ordered LiHf0.5Ti0.5IrGe0.5Si0.5 (P-4m2, no. 115), temperature: 900, bands: hse06, carriers: holes, doping: 19 | AMSET without the carriers' screening of phonons (r2SCAN's bands fitted to HSE06's, with spin-orbit coupling) | Seebeck coefficient with 10¹⁹ holes per cm³ at 900 K by AMSET: 482 μV/K | peak power factor with holes at 900 K by AMSET: 32.6 μW/(cm K²) | peak power factor with holes at 900 K by AMSET along the best axis: 33.5 μW/(cm K²) | ratio of the best axis's peak power factor with holes at 900 K by AMSET to the worst axis's at that doping: 1.0 | peak figure of merit with holes at 900 K for an assumed lattice: 1.23